tantalum oxytrifluoride (TaOF₃) (#71) | r2SCAN+rVV10 | D_calc 6.72 g/cm^3 | E_coh 6.11 eV per atom
TiPbO₄ (#65), +2.4% biaxial strain in the (001) plane | DFT (LDA) | hole effective mass m_h* harmonically averaged over directions 1.821 mₑ | E(ε) − E(0) 11.58 meV per atom | average in-plane stress (σ_xx + σ_yy)/2 (tensile > 0) 6.642 GPa
Co₂PtSi₆ (#71), (001) surface plane, 11.5 Å film | vdW-DF-cx | calculated energy gap 0.00 eV
Y2MnO2I4 (P-4m2) | r2SCAN+rVV10 | total magnetic moment per atom 0.00 Bohr magnetons per atom